DFT results

- PTeCl9 (Ima2): r²SCAN+rVV10 phosphorus 3p occupation number per atom 1.6, phosphorus 3p band centre (filled states only, valence band top at zero) -7.69 eV, tellurium 5s occupation number per atom 1.9, tellurium 5s band centre (filled states only, valence band top at zero) -10.90 eV, tellurium 5p occupation number per atom 2.6, chlorine 3p occupation number per atom 5.3